Co₅Al (P4/mmm, #123) / PBEsol / energy of formation: -0.09 eV/atom
C12H34Gd2N2O26P4 (P-1) / r2SCAN+rVV10 / energy of formation: -1.16 eV/atom
Tl₂HgSnTe₄ (I-42m, #121) / HSE06 / energy of formation: -0.31 eV/atom
YGaN₂ (R-3m, #166) / SevenNet-0 (machine-learned potential) / energy of formation: -0.82 eV/atom
BaZr2N3 (Immm) / r2SCAN / energy of formation: -1.63 eV/atom
RbKCd₂Cl₆ (Cmcm, #63) / r2SCAN+rVV10 / energy of formation: -1.73 eV/atom
BaAuSn (Imm2) / r2SCAN / energy of formation: -0.81 eV/atom
MgCd₂Zn₂O₅ (I-4m2, #119) / r2SCAN / energy of formation: -1.69 eV/atom
Sm₂IrB₃ (P6/mmm, #191) / r2SCAN / energy of formation: -0.47 eV/atom
RbY(SO₄)₂ (P2/c, #13) / r2SCAN / energy of formation: -2.27 eV/atom
Y₃Ni₄Ge₄ (Immm, #71) / r2SCAN / energy of formation: -0.75 eV/atom
NiP₂ (Pnnm, #58) / r2SCAN / energy of formation: -0.44 eV/atom; vs measured: NiP2 (C2/c): formation enthalpy -30.9 kcal/mol, or -0.447 eV/atom (298 K)
TiNb₂Te₆ (C2/m, #12) / rev-vdW-DF2 / energy of formation: -0.52 eV/atom
KGaTe₃ (P1, #1) / r2SCAN+rVV10 / energy of formation: -0.62 eV/atom
CsRbTlCl3 (P21/m) / r2SCAN+rVV10 / energy of formation: -1.90 eV/atom
Ag₃AsSe₄ (P-43m, #215) / SG4 / energy of formation: 0.03 eV/atom